DFT results

With r²SCAN+rVV10 with HSE06 band edges, we obtain for a vanadium-on-Zn substitution in defect chalcopyrite ZnAl$_{2}$Te$_{4}$ (remark: further charges may be stable) a number of singly occupied orbitals in the +1 charge state of 2, a number of singly occupied orbitals in the 0 charge state of 3 and a number of singly occupied orbitals in the -1 charge state of 4.
With r²SCAN with HSE06 band edges, we obtain for Mg on Sc's site in ScGa7N8 in Cm (remark: further charges may be stable) a number of singly occupied orbitals in the 0 charge state of 1 and a number of singly occupied orbitals in the -1 charge state of 0.00.
With r²SCAN+rVV10 with HSE06 band edges, we obtain for Ce on Cd's site in CdZn4Te4S in Imm2 (remark: further charges may be stable) a number of singly occupied orbitals in the +1 charge state of 1 and a number of singly occupied orbitals in the 0 charge state of 2.
With r²SCAN with HSE06 band edges, we obtain for a Ba monovacancy in tetragonal double perovskite Ba$_{2}$YTaO$_{6}$ (remark: further charges may be stable) a number of singly occupied orbitals in the +2 charge state of 0.00, a number of singly occupied orbitals in the -1 charge state of 1 and a number of singly occupied orbitals in the -2 charge state of 0.00.
Calculations on a Mo monovacancy in monoclinic LiTlNd$_{2}$Mo$_{4}$O$_{16}$ in C2/c, No. 15 (8f (0.01, 0.25, 0.65)) with r²SCAN with HSE06 band edges yield a number of singly occupied orbitals in the +1 charge state of 1, a number of singly occupied orbitals in the 0 charge state of 0.00, a number of singly occupied orbitals in the -1 charge state of 1, a number of singly occupied orbitals in the -2 charge state of 2, a number of singly occupied orbitals in the -3 charge state of 1 and a number of singly occupied orbitals in the -4 charge state of 0.00.
Calculations on a K-on-Ba substitution in Ruddlesden–Popper Ba$_{3}$Zr$_{2}$O$_{7}$ (4e site (0, 0, 0.19)) with r²SCAN with HSE06 band edges yield a number of singly occupied orbitals in the +1 charge state of 0.00, a number of singly occupied orbitals in the 0 charge state of 1 and a number of singly occupied orbitals in the -1 charge state of 0.00.
Calculations on a Zn-on-Cu substitution in monoclinic Cu$_{2}$MgSiSeS$_{3}$ in Cm, No. 8 with r²SCAN with HSE06 band edges yield a number of singly occupied orbitals in the +1 charge state of 0.00, a number of singly occupied orbitals in the 0 charge state of 1 and a number of singly occupied orbitals in the -1 charge state of 0.00.
Calculations on antisite P on the Ga sublattice in orthorhombic Ga$_{5}$P$_{3}$Se$_{3}$ in Pmm2, No. 25 (1a site at (0, 0, 0)) with r²SCAN with HSE06 band edges (remark: further charges may be stable) yield a number of singly occupied orbitals in the +1 charge state of 1, a number of singly occupied orbitals in the 0 charge state of 0.00, a number of singly occupied orbitals in the -1 charge state of 1 and a number of singly occupied orbitals in the -2 charge state of 0.00.